Simulation summary

A sheet of HfSSe (P3m1, no. 156) (2-layer stack) was studied in PET-MAD-S 1.6+D3(BJ) (machine-learned potential), where its cleavage energy Ecl equals 0.35 J m-2.